## Cd2BaCs2S4 [C2/m]
PBEsol results
volume of the conventional unit cell: 559.1 Å³
number of atoms in the cell: 18

## CdInSbTe [R3m]
HSE06+D3 results
volume of the unit cell (hexagonal axes, Z = 3): 401.6 Å³

## GaV4GeC2 [P-6m2]
r2SCAN results
unit cell volume: 94.21 Å³
number of formula units Z: 1

## α-magnesium bismuthide [P-3m1]
PBEsol results
unit-cell volume (Z = 1): 137.6 Å³

## Zn2BaGeSi [I4mm]
LDA results
cell volume V: 197.1 Å³
number of atoms in the cell: 10

## Bi5SeS4 [Immm]
LDA results
unit cell volume (20 atoms): 495.7 Å³

## GaNaCs2P2 [Ibam]
r2SCAN+rVV10 results
unit-cell volume (Z = 4): 686.2 Å³

## USbP [P4/nmm]
r2SCAN results
volume of the unit cell (Z = 2): 142.1 Å³